Computed values

W(110)–NiGe(210) interface by r2SCAN+rVV10 -> work of separation 3.73 J/m², work of adhesion (at most twice the metal's surface energy) 3.73 J/m², contact angle 93 degrees, spacing 1.92 Å
monoclinic Na2BeSiO4 (P21/c, no. 14), Al substitutional on Si by r2SCAN with HSE06 band edges (remark: further charges may be stable) -> zero phonon line (electron capture at charge 0) 4.95 eV, relaxation energy (electron capture at charge 0) 0.94 eV, mean phonon energy (electron capture at charge 0) 77 meV, lower bound on the Huang Rhys factor (electron capture at charge 0) 12.2, classical barrier to nonradiative capture (electron capture at charge 0) 4.27 eV, emission peak if radiative (electron capture at charge 0) 4.01 eV
(111)-oriented cubic Rb2PdI6 surface, 6.4 Å film by HSE06 -> surface ionization energy 6.17 eV
monoclinic sodium oxide NaO3 (P21, no. 4), +1% uniaxial strain along [001] by r2SCAN -> lattice constant a 4.331 Å, lattice constant b 4.060 Å, lattice constant c 6.197 Å, density 2.271 g/cm³, mean distance to the nearest neighbour 1.599 Å, mean transverse strain -0.560 %